At the HSE06 hybrid DFT level, vanadium oxydifluoride (Cc) shows a calculated band-gap energy of 3.67 eV.

At the r2SCAN+rVV10 level, SbOSe (C2) shows a calculated band-gap energy of 0.97 eV.